Computed values

Compound  Symmetry  System  Functional  Remark  Result  observed
AlIn3Cl6  Cmc21  -  r²SCAN+rVV10  -  computed band gap Eg 2.71 eV  -
SnTi3O8  Immm  electron transport  HSE06 + SOC  -  thermoelectric power at 300 K and a carrier density of 1e+18 cm⁻³ -536 μV K⁻¹; thermoelectric power at 300 K and a carrier density of 1e+19 cm⁻³ -340 μV K⁻¹; thermoelectric power at 300 K and a carrier density of 1e+20 cm⁻³ -166 μV K⁻¹; thermoelectric power at 300 K and a carrier density of 1e+21 cm⁻³ -63 μV K⁻¹  -
V5Sb4  I4/m  -  DFT-r2SCAN  -  lattice vibrational free energy at 50 K 31 meV atom⁻¹; lattice vibrational free energy at 100 K 28 meV atom⁻¹; lattice vibrational free energy at 200 K 10 meV atom⁻¹; lattice vibrational free energy at 298 K -20 meV atom⁻¹; lattice vibrational free energy at 600 K -152 meV atom⁻¹; lattice vibrational free energy at 1000 K -386 meV atom⁻¹  -
MoVBa2O6  Fm-3m  -  DFT-r2SCAN  -  C* 43; L* colour parameter 30; CIE a* 40; yellowness (b*) -17; total solar absorptance of a smooth, flat surface 53 %; daylight transmittance at a film thickness of 200 nm 80 %  -
Hf2Ni  C2/m  -  DFT-r2SCAN  -  Vzz at the Ni nucleus 7.30 ×10²¹ V/m²; EFG asymmetry parameter η at the Ni site 0.43; unsigned quadrupole coupling constant (QCC) of Ni 28.6 MHz; highest Ni NQR frequency 14.7 MHz  -
PuRhCr2O8  Cmmm  -  r²SCAN+U  -  total magnetic moment per atom 0.58 Bohr magnetons per atom  -
W2MoTa  Fm-3m  -  DFT-r2SCAN  -  density of states within about 0.2 eV of the Fermi energy 0.389 states/eV per atom; polycrystalline shear modulus in the Voigt-Reuss-Hill approximation 119.2 GPa; polycrystalline Young's modulus (Hill) 312.9 GPa; stiffness matrix element C11 472.3 GPa; stiffness matrix element C12 182.4 GPa; stiffness matrix element C44 104.5 GPa  -
Mg5TiZn6  Cmmm  (100) surface, ending in Mg5TiZn6 over Mg5TiZn6  DFT-r2SCAN  -  surface formation energy 0.96 J/m^2  -
FeCuAsO6  C2/c  evaluated at temperature T = 600 K  r²SCAN+U  -  median heat-carrier speed in the least thermally conductive direction 1.9 km s⁻¹; median phonon scattering time for heat-carrying modes in the direction of poorest heat conduction 4.4 ps  -
ScCuZnIn  F-43m  -  DFT-r2SCAN  -  formation enthalpy -0.33 eV per atom  -
C18H20CdN6O8  P-1  -  DFT-r2SCAN  -  Eg (r2SCAN, no SOC) 3.30 eV  -
CrLi2O3  C2/c  -  r²SCAN+U  -  electron DOS effective mass 11 mₑ; effective conduction band density of states (300 K) 9.5e+20 cm⁻³; energy difference from the first conduction band to the next with the same spin 0.00 eV; hole effective mass mh* 4.5 mₑ; mh* (DOS) 4.5 mₑ; 300 K effective density of valence-band states NV 2.4e+20 cm⁻³  -
wurtzite GaN  P63mc  Zn on Ga's site, in the growth that favours it most  r²SCAN with HSE06 band edges  further charges may be stable  E_f(q = 0, EF = E_VBM) 2.57 eV; E_f(q = -1, EF = E_VBM) 3.13 eV  -
(110) BiFeO4 surface  I41md  4.8 Å thick layer  DFT-HSE06  -  surface electron affinity χ 5.67 eV  -
Ca4Au3As  I4/mmm  -  DFT-r2SCAN  -  ρλ along the worst axis 18.6 ×10⁻¹⁶ Ω m²  -
AuPd2NiBa6  R3  -  DFT-r2SCAN  -  ρλ along the worst axis 44.2 ×10⁻¹⁶ Ω m²  -
C32H28Cu2N4O12  P-1  -  r²SCAN+rVV10  -  Cu local moment 0.67 μB  -
MgBaSiS4  P21/m  electron transport  r²SCAN + SOC  -  thermoelectric power at 300 K and a carrier density of 1e+18 cm⁻³ -636 μV K⁻¹; thermoelectric power at 300 K and a carrier density of 1e+19 cm⁻³ -438 μV K⁻¹; thermoelectric power at 300 K and a carrier density of 1e+20 cm⁻³ -247 μV K⁻¹; thermoelectric power at 300 K and a carrier density of 1e+21 cm⁻³ -90 μV K⁻¹  -
gamma-iron oxyhydroxide  Cmc21  evaluated at temperature T = 300 K  r²SCAN+U+rVV10  -  κph 19 W/m-K; κ_lat without phonon-isotope scattering 19 W/m-K; lattice thermal conductivity at a crystallite size of 100 nm 11 W/m-K; thermal diffusivity α (lattice only) 6.8 mm²/s; ρc_v 2.77 MJ/(m³ K); anharmonic phonon linewidth as a percentage of phonon frequency (weighted by heat capacity) 1.8  FeO(OH) (goethite, Pnma): thermal conductivity 2.91 W/(m K) (polycrystal, 298 K)
FeNbHfSi2  C2/m  -  DFT-r2SCAN  -  Vzz at the Hf nucleus -8.73 ×10²¹ V/m²; EFG asymmetry parameter η at the Hf site 0.78; unsigned quadrupole coupling constant (QCC) of Hf 711 MHz; highest Hf NQR frequency 143 MHz; Vzz at the Nb nucleus 6.03 ×10²¹ V/m²; EFG asymmetry parameter η at the Nb site 0.84  -
Ti3La4O12  R-3  Co interstitial defect  the study of a defect (r²SCAN, against HSE06's band edges)  -  energy of formation of the defect with the Fermi energy at the gap centre, in the growth limit that favours it -0.33 eV; energy to form the interstitial from its elemental reservoir at a mid-gap Fermi level -0.33 eV  -
Nb3TiO2Cl7  C2/c  -  r²SCAN+U  -  Ti 3d electron count per atom (filled states) 2.2; centroid of the occupied Ti 3d PDOS (E_VBM = 0) -3.00 eV; Nb 4d electron count per atom (filled states) 3.5; centroid of the occupied Nb 4d PDOS (E_VBM = 0) -2.67 eV; O 2p electron count per atom (filled states) 4.8; centroid of the occupied O 2p PDOS (E_VBM = 0) -5.07 eV  -
MnHg2TlCl8  P-1  -  r²SCAN+U+rVV10  -  maximum sphere-projected spin moment 3.74 μB  -
Np2O2IBr  P4mm  -  r²SCAN+rVV10  -  electron effective mass m* 1.70 mₑ  -